Calculated properties

- TlI5 (thallium iodide) [P-1]: derived from perturbation theory for the dielectric response (r2SCAN) in-plane birefringence 1.553
- LiAu2PS4 [I222]: derived from perturbation theory for the dielectric response (r2SCAN) in-plane birefringence 0.361